- LaSiO3F (P-62c), at 300 K: r²SCAN heat-carrier mean free path (median) 21 nm, v_median of heat-carrying phonons 2.7 km/s, median relaxation time τ of the heat carriers 6.3 ps
- ZnNi9O10 (P-1), at 300 K: r2SCAN+U heat-carrier mean free path (median) 88 nm, v_median of heat-carrying phonons 3.6 km/s, median relaxation time τ of the heat carriers 22 ps